First-principles data

Calculations on AgCeGe (P6₃mc, no. 186) with r²SCAN yield an electrons per atom (filled shells, Ce 5d) of 2.1, a band centre from the valence band top (filled shells, Ce 5d) of -2.55 eV, an electrons per atom (filled shells, Ce 4f) of 1.2, a band centre from the valence band top (filled shells, Ce 4f) of -0.51 eV, an electrons per atom (filled shells, Ag 4d) of 9.7 and a band centre from the valence band top (filled shells, Ag 4d) of -5.40 eV.
With r2SCAN+rVV10 and r2SCAN, we obtain for AgGaGeSe₄ (I-4, no. 82) an electron Frohlich coupling of 0.334, an electron polaron binding of 8.5 meV, an electron polaron mass of 0.19 m_e and a mean longitudinal polar phonon of 25 meV.
Calculations on Ag₁₂Al₃Mg (P4/mmm, no. 123) with r²SCAN yield an electrons per atom (filled shells, Ag 4d) of 9.8, a band centre from the Fermi level (filled shells, Ag 4d) of -5.23 eV, an electrons per atom (filled shells, Al 3p) of 2.6 and a band centre from the Fermi level (filled shells, Al 3p) of -3.46 eV.
Calculations on cesium on the silver site (CsAg) in orthorhombic AgCl₂Cs (in the growth that favours it most) with r2SCAN+rVV10 with HSE06 band edges yield a formation energy with Fermi level in mid gap of 1.45 eV.
With r²SCAN, we obtain for Cu₂In₃NiSc₂Zr (Amm2, no. 38) a volume of 18.1 Å³ per atom.
With r2SCAN+rVV10, we obtain for SnO (stannous oxide) (Pbcm, no. 57) an electron mass within layers of 0.34 m_e, an electron density of states mass of 1.0 m_e, an effective density of conduction states at 300 K of 2.6e+19 per cm³, a distance to the next conduction band of 0.00 eV, a hole mass of 1.6 m_e and a hole mass within layers of 1.4 m_e.
With r²SCAN, we obtain for Ca2LaTaO6 (Pc) a nearest neighbours (Ta–O) of 1.98 Å, a nearest neighbours (Ca–O) of 2.26 Å and a nearest neighbours (La–O) of 2.36 Å.
With r2SCAN+U, we obtain for quadruple perovskite Cu₃Fe₄O₁₂Y (Im-3, no. 204) a magnetic moment of 0.00 μB per atom.
Calculations on CoMg₂N₄P (I-42m, no. 121) with GGA-PBEsol (remark: doubtful) yield a formation energy of -0.52 eV per atom.
With rVV10, we obtain for a substitutional rhenium impurity at the titanium site (ReTi) in TiS₃ (titanium trisulfide) (P2₁/m, no. 11) (1 in 8) (remark: doubtful) a net spin moment of the cell of 0.111 μB and a largest spin moment on one atom of 0.027 μB.
With rev-vdW-DF2, we obtain for SrIn2As2 (P63/mmc) an elastic constant C33 of 84.4 GPa, an elastic constant C44 of 27.0 GPa and an elastic constant C66 of 30.7 GPa.
Calculations on Hf₅N₆Nb (C2/m, no. 12) with r²SCAN yield a formation energy of -1.78 eV per atom.